DFT results

| Formula | Space group | Case | Method | Result |
|---|---|---|---|---|
| Rh2GeS5 | P-1 | - | r²SCAN+rVV10 | E$_f$ -0.52 eV per atom |
| ScAu$_8$Zn$_2$ | No. 12 | - | DFT-r2SCAN | small-sphere absorption in water over the 400–700 nm range 16 μm²/μm³; small-sphere absorption in water over the 700–1350 nm range 3.3 μm²/μm³ |
| SrCa$_2$IrO$_5$ | No. 71 | - | DFT-r2SCAN | maximum local spin magnetic moment μ$_{spin}$ within a sphere 0.27 μB |
| ZrTi | Amm2 | - | DFT-r2SCAN | minimum Ti–Ti interatomic distance 2.91 angstrom; minimum zirconium–titanium bond distance d$_{min}$ 2.93 angstrom |
| wurtzite AlN | - | O replacing N complexed with O replacing N (ON–ON) | DFT-HSE06 | transition level (+2/0) above E$_v$ 4.26 eV; transition level (+2/0) below E$_c$ 1.34 eV; transition level (0/-2) above E$_v$ 5.46 eV; transition level (0/-2) below E$_c$ 0.14 eV |
| KTe$_2$O$_6$ | No. 12 | - | DFT-HSE06 | theoretical E$_g$^dir 2.70 eV; theoretical E$_{gap}$ with SO coupling 2.47 eV; theoretical direct band gap with SOC 2.69 eV |
| sodalite-type Mg$_4$P$_6$N$_{12}$S | - | native N interstitial (N$_{\mathrm{i}}$) | r²SCAN with HSE06 band edges | unpaired electron number in the q = +1 state 2; unpaired electron number in the q = 0 state 1; unpaired electron number in the q = -1 state 0.00; unpaired electron number in the q = -3 state 0.00 |
| Mg2Au4Zn | C2/m | - | DFT-r2SCAN | density of states at the Fermi level 0.33 per eV per atom |
| Y2RuAuAl4 | Amm2 | - | DFT-r2SCAN | interband contribution to ε$_2$ at 3 eV 14; interband contribution to ε$_2$ at 5 eV 8.0 |
| TaNbW | No. 12 | - | DFT-r2SCAN | DOS(E$_F$) (with SOC) 0.92 per eV per atom; cohesive energy per atom with spin-orbit coupling (SOC) 7.20 eV per atom |
| ZnGaVO4 | C2/m | - | r²SCAN+U shifted to the HSE06 gap | static index of refraction (electronic only) 1.99; optical dielectric constant 3.94; refractive index at a wavelength of 589 nm 2.04; Δn (long-wavelength limit) 0.110; optical anisotropy Δn (589 nm) 0.167; Abbe value 15 |
| Au$_4$In$_2$Bi$_3$ | No. 12 | - | r²SCAN+rVV10 | minimum gold–indium bond distance d$_{min}$ 2.75 angstrom; minimum Au–Au interatomic distance 2.79 angstrom; minimum gold–bismuth bond distance d$_{min}$ 2.89 angstrom |